| Crystal | Space group | Theory | Remark | Result |
|---|---|---|---|---|
| Cs₂AgMnCl₆ | P4₂/mnm | DFT-PBE | - | total magnetic moment 4.0 μB/formula unit |
| Ta₄V₂C | Fd3̄m | DFT-r2SCAN | the magnetic order is undecided | total spin moment 0.00 μB per formula unit |
| Ca₃Hg₂ | P4/mbm | DFT-r2SCAN | - | total magnetic moment 0.00 μB/formula unit |
| SrZrBi | P4/nmm | r²SCAN+rVV10 | - | total spin moment per formula unit 0.00 μB |
| Ca2GaSnN3 | P4/nmm | DFT-r2SCAN | - | net magnetisation 0.00 μB per formula unit |
| Nb₂VC₂ | R3m | DFT-r2SCAN | - | magnetic moment 0.00 μB per formula unit |
| Sr₂Sc₂(B₂O₅)(BO₃)₂ | P1̄ | r²SCAN+rVV10 | - | net magnetisation per formula unit 0.00 Bohr magnetons |
| YRu₅Al₇ | Imm2 | DFT-PBEsol | - | net magnetic moment 0.00 μB/formula unit |
| Sn₄As₃ | R3̄m | DFT-PBE | - | total magnetic moment per formula unit 0.00 μB |
| Ca₃VN₃ | P6₃/m | r²SCAN+rVV10 | - | net moment 0.00 μB/formula unit |
| Sc₂Ni₂Pb | Cmmm | DFT-r2SCAN | - | total spin moment 0.00 μB/formula unit |
| Au₄Ni₂Pd₃Sb₃ | P3m1 | DFT-PBE | another spin order may be lower | net moment per formula unit 1.01 μB |
| Y3ZnIn3 | C2/m | DFT-r2SCAN | - | net moment 0.67 μB/formula unit |
| La₁₆Ni₈O₃₃ | I4̄ | DFT-r2SCAN | - | magnetic moment 0.00 μB per formula unit |
| Cs₃V₇O₁₆ | P1̄ | r²SCAN+U | the magnetic order is undecided | total magnetic moment 6.00 μB per formula unit |
| 3C-BaRuO₃ | - | DFT-r2SCAN | - | magnetic moment per formula unit 2.29 μB |
| LiCu₂Mn₆Te₉ | Pmmn | DFT-r2SCAN | - | net magnetisation 0.00 μB per formula unit |
| Zr₂TaW₃C₃ | P4/mmm | DFT-r2SCAN | - | magnetic moment per formula unit 0.00 μB |
| FeP₃O₁₁ | C2/c | r²SCAN+U | - | magnetic moment per formula unit 0.00 μB |
| Ba₅Zr₅Ge₂S₁₉ | P2₁ | DFT-r2SCAN | - | magnetic moment 0.00 μB/formula unit |
| Sc2HfFe | Cmcm | DFT-r2SCAN | - | total spin moment 0.00 μB/formula unit |
| CoNiAl2 | P4/mmm | DFT-PBE | - | magnetic moment per formula unit 0.51 μB |
| CsLiWS₄ | I4̄ | r²SCAN+rVV10 | - | net moment per formula unit 0.00 μB |
| Sn₅Te₆ | R3̄m | DFT-r2SCAN | - | net magnetic moment 0.00 μB/formula unit |